monoclinic TiTeSe (Cm, monoclinic)
functional: rVV10
cell volume V: 458.3 Å³
number of atoms in the cell: 18